Computed values

Calculations on ordered In1.5Ga0.5F3 (#69) with HSE06+SOC yield a undoped carriers of each sign (900 K) of 2.2e+15 per cm³.